Computed values

AlGa₂Ge (P4/mmm) was studied in WC, where its unit cell volume equals 71.66 Å³ and its number of atoms in the cell equals 4. Within DFT-r2SCAN, Sr2ZnNbO6 (R-3) is found to have a unit cell volume (hexagonal axes) of 376.5 Å³ and a number of atoms in the cell of 30.